DFT results

When Si0.21875Ge0.78125/Si0.90625Sn0.09375 on Si0.5Ge0.5(001) is calculated with HSE06 + SOC, the theoretical band gap Eg of Si₀.₂₁₈₇₅Ge₀.₇₈₁₂₅ is 0.832 eV and the theoretical band gap Eg of Si₀.₉₀₆₂₅Sn₀.₀₉₃₇₅ is 0.839 eV.